DFT results

* hexagonal Zr₄C₂SbSe (P6̄m2, no. 187): r²SCAN highest phonon energy ħω_max 66 meV
* L12 ScIr₃ (Pm3̄m, no. 221): PBEsol + SOC highest phonon energy ħω_max 33 meV
* orthorhombic ZrSn₂ (Fddd, no. 70): r²SCAN highest phonon energy ħω_max 27 meV
* orthorhombic ScGe₃ (Cmcm, no. 63): r²SCAN highest phonon energy ħω_max 33 meV
* LaRh6Ge4 (P-6m2): r²SCAN highest phonon energy ħω_max 32 meV
* hexagonal OsB₂: r²SCAN highest phonon energy ħω_max 93 meV
* tetragonal CaPd₂As₂ (I4/mmm, no. 139): r²SCAN highest phonon energy ħω_max 31 meV
* PtSi (Cmcm): PBEsol + SOC highest phonon energy ħω_max 55 meV
* cubic Laves phase CaAl₂: r²SCAN highest phonon energy ħω_max 44 meV
* tetragonal AgInS₂, conduction-band electrons: PBEsol on HSE06 bands highest phonon energy ħω_max 43 meV
* orthorhombic MoP₂ (Cmc2₁, no. 36): r²SCAN highest phonon energy ħω_max 67 meV
* tetragonal LaPtGe (I4₁md, no. 109): PBEsol + SOC highest phonon energy ħω_max 30 meV
* BaCaMg17 (R3m): r²SCAN highest phonon energy ħω_max 39 meV
* L12 LaPd₃: r²SCAN highest phonon energy ħω_max 20 meV
* tetragonal Y₄Ru₃Zn (P4/mmm, no. 123): r²SCAN highest phonon energy ħω_max 28 meV
* orthorhombic Rh₇Zn₅B₃ (Pmma, no. 51): GGA-PBEsol highest phonon energy ħω_max 83 meV